Calculated properties

Formula	Space group	Method	Phonon energy ħω below which 50% of the resistivity ρ(77 K) arises [meV]
ScTe	P6_3/mmc, #194	r²SCAN	12
HfVSi	P4/nmm, #129	r²SCAN	17